Simulation summary

* SrPbMo2O8 (space group I-4), +1.6% uniaxial strain along [001]: OFR2 calculated E$_{g}$ (direct) 3.304 eV
* C2/m As2Te3(100) on Fm-3m NaCl(100): r2SCAN+rVV10 ideal work of separation (W$_{sep}$) 0.170 J m-2, minimum interfacial distance 3.18 angstrom, interfacial dipole shift 0.00593 eV
* BaSr$_{2}$Zn$_{6}$ (space group P6/mmm, #191): DFT (r2SCAN) absorptive part of the interband relative permittivity at 0.5 eV 48, absorptive part of the interband relative permittivity at 0.75 eV 31, absorptive part of the interband relative permittivity at 1 eV 24, absorptive part of the interband relative permittivity at 1.25 eV 19, absorptive part of the interband relative permittivity at 1.5 eV 16, absorptive part of the interband relative permittivity at 2 eV 7.2
* CuRhO$_{2}$ (space group P6$_{3}$/mmc, #194): r2SCAN + SOC (remark: The undoped crystal's own electrons and holes change the coefficient by 10 μV/K or more up to 10¹⁹ per cm³ at 900 K, and the second set's often at heavier doping and lower temperature too. Those values, of which some even have their sign reversed, hang on the gap, and on giving electrons and holes the same relaxation time. r2SCAN usually makes a gap too narrow. HSE06 gives these bands a gap of 2.25 eV) number density of carriers of each sign without doping at 600 K 3e+16 cm⁻³, number density of carriers of each sign without doping at 900 K 1.4e+18 cm⁻³
* BiTa$_{7}$O$_{19}$ (space group P$\bar{6}$c2, #188), oxygen vacancy (V$_{O}$), Wyckoff position 4h (1/3, 2/3, 0.17): r2SCAN with HSE06 band edges (remark: further charges may be stable) unpaired electron count at charge +2 0.00, unpaired electron count at charge +1 1, unpaired electron count at charge 0 0.00
* Cr$_{2}$N (space group P$\bar{3}$1m, #162): DFT (r2SCAN) (remark: without LO-TO splitting) highest optical phonon frequency at Γ 625 cm-1
* a-Hf$_{12.5}$Al$_{25}$O$_{62.5}$, aluminum-site silicon (Si$_{Al}$): hybrid DFT (HSE06) (remark: this method missed its lab check; a learned potential made the glass; only 3 of 6 sites gave a value) site-to-site standard deviation of the vertical transition level (0 → +1) relative to the valence band maximum 1.14 eV
* cubic gallium antimonide (110)/chalcopyrite silver gallium telluride (110) junction: r2SCAN+rVV10 with HSE06 band edges (remark: not checked against measurements) valence-band edge of GaSb above that of AgGaTe$_{2}$ 0.51 eV, conduction-band edge of GaSb above that of AgGaTe$_{2}$ 0.07 eV
* amorphous Sc0.8Si0.2O0.97N0.42 on GaN: r2SCAN with hybrid band edges (remark: a learned potential made the glass) valence-edge offset (hole barrier) 0.048 eV
* (10$\bar{1}$2) Fe$_{2}$BP$_{3}$O$_{12}$ surface (space group P6$_{3}$/m, #176), top layer O, then half a layer of O, half a layer of O, half a layer of O, P, P, Fe and 2 O: r2SCAN+U μ$_{loc}$ (topmost Fe atoms) 3.83 μB
* PdAu$_{4}$Ag$_{4}$ (space group I4/mmm, #139): AM05 (remark: doubtful: it includes the strain energy of another functional's geometry) ΔH$_{f}$ -0.06 eV per atom
* RbLiYCl$_{5}$ (space group C2/c, #15): r2SCAN+rVV10 energy above the ground-state hull 40 meV per atom, cohesive energy E$_{c}$ 4.13 eV per atom, theoretical density 2.55 g/cc
* Zr$_{2}$TiVAs$_{2}$ (space group Immm, #71): hybrid DFT (HSE06) (remark: doubtful) formation energy referenced to the I4/mmm phases of ZrTiAs and ZrVAs -29.14 meV per atom
* GdTl3 (space group Pm-3m): DFT (r2SCAN) calculated energy band gap 0.00 eV
* SrY$_{2}$S$_{4}$ (space group Cmcm, #63): r2SCAN + SOC thermopower S (undoped, a direction, 900 K) -796 μV/K, Seebeck coefficient along b at zero doping and T = 900 K -637 μV/K
* PaCo2Ni (space group P4/mmm): DFT (r2SCAN) mean Bader atomic volume of protactinium 17.6 Å^3, mean Bader atomic volume of cobalt 12.2 Å^3, mean Bader atomic volume of nickel 12.4 Å^3
* ZrTa$_{4}$S$_{8}$ (space group P6$_{3}$/mmc, #194): DFT (r2SCAN) shortest Ta–S distance 2.45 angstrom, shortest Zr–S distance 2.56 angstrom
* Nb$_{2}$Se$_{9}$ (space group P$\bar{1}$, #2), selenium-site phosphorus (P$_{Se}$), 2i position, fractional coordinates 0.08, 0.84, 0.17: r2SCAN+rVV10 with HSE06 band edges emission FWHM at room temperature for hole capture in charge state -1 0.26 eV
* Zn6TiO8 (space group Fm-3m), -0.75% uniaxial strain along [111]: DFT (r2SCAN) volume per atom 10.3 Å³ per atom
* Tl$_{2}$NiPu$_{3}$O$_{12}$ (space group P$\bar{1}$, #2): r2SCAN+U shortest Pu–O distance 1.83 angstrom, shortest Ni–O distance 2.00 angstrom, shortest Tl–O distance 2.72 angstrom
* SrZrGeO5 (space group C2/c): DFT (r2SCAN) elastic shear modulus 47 GPa, tensile modulus 122 GPa
* Na$_{3}$Cd$_{3}$ReO$_{8}$ (space group R$\bar{3}$m, #166): DFT (r2SCAN) energy offset between the first and second valence bands 0.10 eV
* Ca$_{4}$Ta$_{2}$O$_{9}$ (space group P2$_{1}$/c, #14): r2SCAN with HSE06 band edges p-type Fermi-level pinning energy relative to the valence band maximum 2.08 eV, n-type doping limit below the CBM 0.44 eV
* ZrNbSi (space group I4/mmm): DFT (r2SCAN) (remark: metallic, and in good metals electrons carry most of the heat) Pugh's ductility index (B/G) 2.37, speed of longitudinal sound waves 6.13 km s⁻¹, S-wave velocity V$_{S}$ 3.19 km s⁻¹, mean sound velocity v$_{m}$ 3.57 km s⁻¹, Debye temp. 404 K, minimum lattice contribution to the thermal conductivity 1.0 W/m·K
* InAl2P3 (space group Cc), interstitial H: r2SCAN with HSE06 band edges (+/-) CTL above the VBM 1.38 eV, (+/-) CTL below the CBM 0.94 eV
* scheelite HoVO$_{4}$: DFT (r2SCAN) (remark: 4f levels left out) energy above the ground-state hull 22 meV per atom, theoretical density 6.68 g/cc
* Ni(VO)$_{2}$(PO$_{4}$)$_{2}$·4H$_{2}$O (space group I4/m, #87), calculated at 300 K: r2SCAN+U frequency below which phonons contribute 50% of κ$_{L}$ in 100 nm grains 102 cm-1, frequency below which phonons contribute 90% of κ$_{L}$ in 100 nm grains 317 cm-1
* Be$_{2}$B$_{2}$PN$_{5}$ (space group C2, #5): DFT (r2SCAN) ΔH$_{f}$ -1.15 eV per atom
* InRuSbO$_{6}$ (space group P4$_{2}$nm, #102): DFT (r2SCAN) ΔH$_{f}$ -1.50 eV per atom
* Mg31ZnO32 (space group P4/mmm): DFT (r2SCAN) volume per atom 9.3 Å³ per atom
* CaZnTi2O6 (space group C2/c): DFT (r2SCAN) hole effective mass at 4° from the normal to the bc plane 1.6 mₑ, hole effective mass at 4° from the c axis 8.6 mₑ, m*$_{h}$,b 8.6 mₑ
* AlSiCN (space group P3m1, #156): derived from diffusion Monte Carlo on cohesion (with LDA's fixed nodes) and from the RPA on formation and cohesion (on r2SCAN's orbitals) RPA underestimation of the cohesive energy 0.29 eV per atom